tetragonal Nb$_{8}$LiO$_{10}$ (I4$_{1}$/amd)
functional: r2SCAN+DMFT at 600 K with no U on the anions, paramagnetic, from the conductivity under 0.5 eV
plasma energy of the conductivity under 0.5 eV by DMFT: 2.46 eV

trigonal Nb$_{2}$UCsO$_{8}$ (P$\bar{3}$m1)
functional: r2SCAN+U
energy above hull: 99 meV/atom
density: 4.32 g/cm³

BaSrAg2In2 (P-3m1)
functional: r2SCAN
field gradient Vzz (Ba): -5.41 ×10²¹ V/m²
field gradient's asymmetry (Ba): 0.00
quadrupole coupling size (Ba): 30.9 MHz
highest NQR line (Ba): 15.4 MHz
field gradient Vzz (Ag): 8.53 ×10²¹ V/m²
field gradient's asymmetry (Ag): 0.00

cubic Ni$_{4}$MgCu$_{3}$O$_{12}$ (Im$\bar{3}$)
functional: r2SCAN+U
magnetic moment: 0.1 μB/atom

Zn2(SeO3)F2 (Pnma), at 300 K
functional: r2SCAN
lattice thermal conductivity (a): 2.9 W/(m K)
lattice thermal conductivity (b): 4.1 W/(m K)
lattice thermal conductivity (c): 2.7 W/(m K)

orthorhombic Ru$_{6}$NiTa$_{5}$ (Immm)
functional: r2SCAN
elastic constant (C11): 390 GPa
elastic constant (C12): 233 GPa
elastic constant (C13): 189 GPa
elastic constant (C22): 267 GPa
elastic constant (C23): 241 GPa
elastic constant (C33): 384 GPa

orthorhombic Ga$_{2}$BaB$_{2}$O$_{7}$ (Cmcm)
functional: HSE06
theoretical band gap: 6.0 eV

Mg2BN2Br (C2/c), at 2 GPa
functional: TASK
theoretical band gap: 5.6 eV

RbMgAcCl6 (P-31c)
functional: r2SCAN+rVV10
formation energy: -2.5 eV/atom

rutile vanadium dioxide (P4$_{2}$/mnm), +3.6% shear strain between [110] and [001]
functional: MS-PBEl
density of states within about 0.2 eV of the Fermi level: 0.421 states/eV per atom
spin polarisation near the Fermi level: 100 %
largest spin moment on one atom: 1.128 μB

kagome metal potassium vanadium antimonide
functional: r2SCAN+rVV10
bulk modulus: 38 GPa

tetragonal SnMg$_{2}$SiN$_{4}$ (I$\bar{4}$2m)
functional: PET-OMAD-S (machine-learned potential)
remark: without LO-TO splitting
highest zone-center phonon: 769 cm-1